{"formula": "Sc2Mg2O5", "sg": "No. 2", "xc": "DFT-r2SCAN", "unit-cell volume [Å³]": 585.4, "number of formula units Z": 6, "volume per atom [Å³]": 10.84}
{"formula": "rock-salt PbTe", "xc": "WC", "unit cell volume [Å³]": 267.4, "number of atoms in the cell": 8}
{"formula": "Sr4Se3", "sg": "R-3m", "xc": "DFT-r2SCAN", "cell volume (hexagonal axes, 21 atoms) [Å³]": 732.3}
{"formula": "Sn2AuAg5", "sg": "No. 38", "xc": "PET-OMat-S (machine-learned potential)", "cell volume (16 atoms) [Å³]": 319.5, "volume per atom [Å³]": 19.97}
{"formula": "SnSr3S4", "sg": "No. 217", "xc": "DFT-r2SCAN", "unit cell volume [Å³]": 1731, "number of atoms in the cell": 64}
{"formula": "VZn2O4", "sg": "No. 74", "xc": "DFT-r2SCAN", "volume of the conventional unit cell (Z = 4) [Å³]": 295.1, "volume per atom [Å³]": 10.54}
{"formula": "Zn2InAsTe2", "sg": "Imm2", "xc": "r²SCAN+rVV10", "unit cell volume (Z = 2) [Å³]": 337.7, "volume per atom [Å³]": 28.14}
{"formula": "Zr4FeCo", "sg": "I422", "xc": "DFT-HSE06", "unit cell volume (12 atoms) [Å³]": 221.5}
{"formula": "Fe31Ge", "sg": "No. 225", "xc": "DFT-r2SCAN", "cell volume (128 atoms) [Å³]": 1504, "volume per atom [Å³]": 11.75}
{"formula": "BiBaRbF6", "sg": "No. 8", "xc": "r²SCAN+U", "unit-cell volume [Å³]": 335.7, "number of atoms in the cell": 18}
{"formula": "ε-Ti2N", "sg": "P42/mnm", "xc": "OFR2", "cell volume [Å³]": 73.06, "number of atoms in the cell": 6}
{"formula": "Nb15FeO11", "sg": "No. 123", "xc": "DFT-r2SCAN", "cell volume (27 atoms) [Å³]": 364.0, "volume per atom [Å³]": 13.48}
{"formula": "ullmannite-type PdSbS", "sg": "P213", "xc": "DFT-PBEsol", "volume of the conventional unit cell [Å³]": 234.0, "number of formula units Z": 4}
{"formula": "Rb3TeO3F3", "sg": "No. 146", "xc": "DFT-r2SCAN", "cell volume V (hexagonal axes) [Å³]": 570.3, "number of formula units Z": 3}
{"formula": "Zn3Cd2Se5", "sg": "No. 160", "xc": "DFT-PBEsol", "cell volume (hexagonal axes) [Å³]": 739.3, "number of formula units Z": 3}
{"formula": "Al3LuO6", "sg": "No. 146", "xc": "MACE-MPA-0 (machine-learned potential)", "unit-cell volume (hexagonal axes) [Å³]": 292.5, "number of formula units Z": 3}